First-principles data

compound, symmetry, theory, result
Y2Au3Zn9, Cmcm, r2SCAN, Y 4d PDOS at EF (states/eV/Y atom) 1.25; Au 5d PDOS at EF (states/eV/Au atom) 0.067; Zn 3d PDOS at EF (states/eV/Zn atom) 0.010
LiO2, P21/c, r2SCAN, O 2p PDOS at EF (states/eV/O atom) 0.12
La3Ni2, R-3c, r2SCAN, La 5d PDOS at EF (states/eV/La atom) 0.76; La 4f PDOS at EF (states/eV/La atom) 0.079; Ni 3d PDOS at EF (states/eV/Ni atom) 0.19
SrYPt2, P4/mmm, r2SCAN, Sr 4d PDOS at EF (states/eV/Sr atom) 0.44; Y 4d PDOS at EF (states/eV/Y atom) 0.60; Pt 5d PDOS at EF (states/eV/Pt atom) 0.13
TaSiAs, P4/nmm, r2SCAN, Ta 5d PDOS at EF (states/eV/Ta atom) 0.42; Si 3p PDOS at EF (states/eV/Si atom) 0.066; As 4s PDOS at EF (states/eV/As atom) 0.025; As 4p PDOS at EF (states/eV/As atom) 0.16
HfZr3CN3, Pm-3m, r2SCAN, Hf 5d PDOS at EF (states/eV/Hf atom) 0.47; Zr 4d PDOS at EF (states/eV/Zr atom) 0.43; C 2p PDOS at EF (states/eV/C atom) 0.15; N 2p PDOS at EF (states/eV/N atom) 0.095
Y2MgNi2, Cmmm, r2SCAN, Y 4d PDOS at EF (states/eV/Y atom) 0.89; Ni 3d PDOS at EF (states/eV/Ni atom) 0.39
Tl3Ba2NpTe6, C2/m, r²SCAN+rVV10, Tl 6s PDOS at EF (states/eV/Tl atom) 0.34; Tl 6p PDOS at EF (states/eV/Tl atom) 0.045; Ba 5d PDOS at EF (states/eV/Ba atom) 0.15; Np 6d PDOS at EF (states/eV/Np atom) 0.12; Np 5f PDOS at EF (states/eV/Np atom) 0.95; Te 5s PDOS at EF (states/eV/Te atom) 0.008
LaPdPt2, R-3m, r2SCAN, La 5d PDOS at EF (states/eV/La atom) 0.56; La 4f PDOS at EF (states/eV/La atom) 0.059; Pd 4d PDOS at EF (states/eV/Pd atom) 0.37; Pt 5d PDOS at EF (states/eV/Pt atom) 0.50
TiRh4Zn2Sn, P4/mmm, r2SCAN, Ti 3d PDOS at EF (states/eV/Ti atom) 0.45; Rh 4d PDOS at EF (states/eV/Rh atom) 0.32; Zn 3d PDOS at EF (states/eV/Zn atom) 0.005; Sn 5s PDOS at EF (states/eV/Sn atom) 0.017; Sn 5p PDOS at EF (states/eV/Sn atom) 0.23
Pd5InS, P4/mmm, r2SCAN, Pd 4d PDOS at EF (states/eV/Pd atom) 0.38; In 5s PDOS at EF (states/eV/In atom) 0.049; In 5p PDOS at EF (states/eV/In atom) 0.22; S 3p PDOS at EF (states/eV/S atom) 0.60
Tb6Ni2Ga, Immm, r2SCAN, Tb 5d PDOS at EF (states/eV/Tb atom) 0.87; Ni 3d PDOS at EF (states/eV/Ni atom) 0.35; Ga 4s PDOS at EF (states/eV/Ga atom) 0.044; Ga 4p PDOS at EF (states/eV/Ga atom) 0.35
AgHf4Te8, F-43m, r²SCAN+rVV10, Ag 4d PDOS at EF (states/eV/Ag atom) 0.013; Hf 5d PDOS at EF (states/eV/Hf atom) 0.89; Te 5s PDOS at EF (states/eV/Te atom) 0.005; Te 5p PDOS at EF (states/eV/Te atom) 0.077
Cs2ZnV3F12, R-3m, r²SCAN+U, Zn 3d PDOS at EF (states/eV/Zn atom) 0.001; V 3d PDOS at EF (states/eV/V atom) 1.40; F 2p PDOS at EF (states/eV/F atom) 0.041
La6Ge2SiSe3, C2/m, r²SCAN+rVV10, La 5d PDOS at EF (states/eV/La atom) 0.12; La 4f PDOS at EF (states/eV/La atom) 0.031; Ge 4s PDOS at EF (states/eV/Ge atom) 0.00; Ge 4p PDOS at EF (states/eV/Ge atom) 0.27; Si 3p PDOS at EF (states/eV/Si atom) 0.24; Se 4p PDOS at EF (states/eV/Se atom) 0.043
Mg4GaSn3, Pmm2, r2SCAN, Ga 4s PDOS at EF (states/eV/Ga atom) 0.096; Ga 4p PDOS at EF (states/eV/Ga atom) 0.38; Sn 5s PDOS at EF (states/eV/Sn atom) 0.071; Sn 5p PDOS at EF (states/eV/Sn atom) 0.43
Sc4GeTe4, C2/m, r²SCAN+rVV10, Sc 3d PDOS at EF (states/eV/Sc atom) 0.13; Ge 4s PDOS at EF (states/eV/Ge atom) 0.00; Ge 4p PDOS at EF (states/eV/Ge atom) 0.063; Te 5s PDOS at EF (states/eV/Te atom) 0.00; Te 5p PDOS at EF (states/eV/Te atom) 0.049
NiAs2, Pbca, r2SCAN, Ni 3d PDOS at EF (states/eV/Ni atom) 0.15; As 4s PDOS at EF (states/eV/As atom) 0.022; As 4p PDOS at EF (states/eV/As atom) 0.11
Cu2Ag4Au5, Pbam, r2SCAN, Cu 3d PDOS at EF (states/eV/Cu atom) 0.098; Ag 4d PDOS at EF (states/eV/Ag atom) 0.039; Au 5d PDOS at EF (states/eV/Au atom) 0.072
CrB-type ThRh, -, r2SCAN, Th 6d PDOS at EF (states/eV/Th atom) 0.59; Th 5f PDOS at EF (states/eV/Th atom) 0.17; Rh 4d PDOS at EF (states/eV/Rh atom) 0.15
CaLaAu2, P21/m, r2SCAN, Ca 3d PDOS at EF (states/eV/Ca atom) 0.44; La 5d PDOS at EF (states/eV/La atom) 1.31; La 4f PDOS at EF (states/eV/La atom) 0.13; Au 5d PDOS at EF (states/eV/Au atom) 0.049
La3Ni2Zn4, C2/m, r2SCAN, La 5d PDOS at EF (states/eV/La atom) 1.03; La 4f PDOS at EF (states/eV/La atom) 0.13; Ni 3d PDOS at EF (states/eV/Ni atom) 0.38; Zn 3d PDOS at EF (states/eV/Zn atom) 0.008
Mg3Pt12Cu, P4/mmm, r2SCAN, Pt 5d PDOS at EF (states/eV/Pt atom) 0.86; Cu 3d PDOS at EF (states/eV/Cu atom) 0.27
Mg4Ga5Al2, P2/m, r2SCAN, Ga 4s PDOS at EF (states/eV/Ga atom) 0.097; Ga 4p PDOS at EF (states/eV/Ga atom) 0.41; Al 3p PDOS at EF (states/eV/Al atom) 0.42
BaMg9Au2, I41/amd, r2SCAN, Ba 5d PDOS at EF (states/eV/Ba atom) 1.21; Au 5d PDOS at EF (states/eV/Au atom) 0.045
YMg9Ag3, C2/m, r2SCAN, Y 4d PDOS at EF (states/eV/Y atom) 2.09; Ag 4d PDOS at EF (states/eV/Ag atom) 0.042
Sc2ZrGaO, P4/mmm, r2SCAN, Sc 3d PDOS at EF (states/eV/Sc atom) 0.88; Zr 4d PDOS at EF (states/eV/Zr atom) 1.21; Ga 4s PDOS at EF (states/eV/Ga atom) 0.006; Ga 4p PDOS at EF (states/eV/Ga atom) 0.095; O 2p PDOS at EF (states/eV/O atom) 0.066
HfCoRu2C, P4/mmm, r2SCAN, Hf 5d PDOS at EF (states/eV/Hf atom) 0.028; Co 3d PDOS at EF (states/eV/Co atom) 0.59; Ru 4d PDOS at EF (states/eV/Ru atom) 0.26; C 2p PDOS at EF (states/eV/C atom) 0.072
ZrAu9, C2/m, r2SCAN, Zr 4d PDOS at EF (states/eV/Zr atom) 1.07; Au 5d PDOS at EF (states/eV/Au atom) 0.091
V2IrSi2, P4/mbm, r2SCAN, V 3d PDOS at EF (states/eV/V atom) 0.72; Ir 5d PDOS at EF (states/eV/Ir atom) 0.18; Si 3p PDOS at EF (states/eV/Si atom) 0.049
LiAg3Ir2O6, C2/m, r2SCAN, Ag 4d PDOS at EF (states/eV/Ag atom) 0.016; Ir 5d PDOS at EF (states/eV/Ir atom) 0.86; O 2p PDOS at EF (states/eV/O atom) 0.15
Y2Rh5P2, P4/mmm, r2SCAN, Y 4d PDOS at EF (states/eV/Y atom) 0.20; Rh 4d PDOS at EF (states/eV/Rh atom) 0.39; P 3p PDOS at EF (states/eV/P atom) 0.14